With r²SCAN+rVV10, we obtain for Zr₂Sb₂H in No. 12 a unit-cell volume (20 atoms) of 383.4 Å³.

Calculations on YCu4Zn2 in I4/mmm with r2SCAN yield a unit-cell volume of 202.1 Å³ and a number of formula units Z of 2.